First-principles data

formula	space group	method	result
Nb6PtTi	#200	SG4	volume of the unit cell 137.4 Å³; number of atoms in the cell 8; volume per atom 17.17 Å³
PRbSe6	#29	HSE06+D3	unit cell volume 865.9 Å³; number of atoms in the cell 32
CuIn5Se8	#111	r2SCAN+rVV10	unit cell volume (14 atoms) 384.6 Å³
α-quartz silicon dioxide	#152	MACE-MPA-0+D3(BJ) (machine-learned potential)	unit-cell volume 113.8 Å³; number of formula units Z 3; volume per atom 12.65 Å³
MgOY3	#221	DFT-r2SCAN	unit cell volume 113.0 Å³; number of formula units Z 1
AlMgS7Y3	#173	DFT-r2SCAN	cell volume V (Z = 2) 502.1 Å³
O6Sr2UZn	#14	DFT-PBEsol	cell volume 273.0 Å³; number of atoms in the cell 20; volume per atom 13.65 Å³
gallium orthoarsenate	#13	DFT-r2SCAN	unit cell volume 487.1 Å³; number of atoms in the cell 36
K3S6ScY2	#12	DFT-r2SCAN	unit cell volume (Z = 2) 598.3 Å³
N2SbU2	#139	r2SCAN+rVV10	unit cell volume (Z = 2) 185.3 Å³
Al4BrI3O4	#8	DFT (LDA)	volume of the conventional unit cell 443.4 Å³; number of formula units Z 2
MgNaP	#129	r2SCAN+rVV10	unit-cell volume (6 atoms) 126.5 Å³
Co4Zn	I4/m	DFT-PBEsol	unit cell volume 108.2 Å³; number of formula units Z 2
Al8NiPt3Ru4	#139	DFT-PBEsol	cell volume V (32 atoms) 424.4 Å³; volume per atom 13.26 Å³
AlGa4TaTi4	#12	DFT-PBE	volume of the unit cell 320.6 Å³; number of atoms in the cell 20; volume per atom 16.03 Å³
Sc2CoIn8	P4/mmm	DFT-HSE06	cell volume V 237.0 Å³; number of formula units Z 1; volume per atom 21.55 Å³
Rh2O3(II)-type indium sesquioxide	-	DFT-PBEsol	unit cell volume 247.6 Å³; number of atoms in the cell 20
AcGe2Ru2	#62	DFT-r2SCAN	volume of the unit cell (20 atoms) 413.2 Å³; volume per atom 20.66 Å³
C3N3Nb5W	#156	PET-OMAD-S (machine-learned potential)	cell volume V 130.0 Å³; number of formula units Z 1
AgTaO3	Im-3	DFT-r2SCAN	unit-cell volume (Z = 8) 485.2 Å³
Cu2GeLa2Sn	#187	DFT-r2SCAN	volume of the conventional unit cell 141.9 Å³; number of formula units Z 1
potassium iodide	#225	DFT-PBEsol	volume of the conventional unit cell (Z = 4) 343.8 Å³; volume per atom 42.98 Å³
AgGa2Ge5	#69	DFT-PBEsol	volume of the unit cell 579.6 Å³; number of formula units Z 4
Mg2S3TeZn2	#160	DFT-r2SCAN	unit cell volume (hexagonal axes) 561.1 Å³; number of formula units Z 3; volume per atom 23.38 Å³